{"formula": "TiGeO4", "sg": "P2_1/c", "case": "Cr-for-Ti substitution, growth conditions most conducive to defect formation", "xc": "r2SCAN with HSE06 band edges", "charge-state -1 formation energy (EF at the VB maximum) [eV]": 1.56}